First-principles data

Formula & Space group & Method & Result \\
\hline
monoclinic Na₂K₂IO₆ & C2/m, No. 12 & HSE06 & largest sphere-integrated O moment magnitude 0.24 μ_B \\
monoclinic Sn₂SrRb₂Se₄ & C2/m, No. 12 & r2SCAN & electron effective mass m* 0.33 m0 \\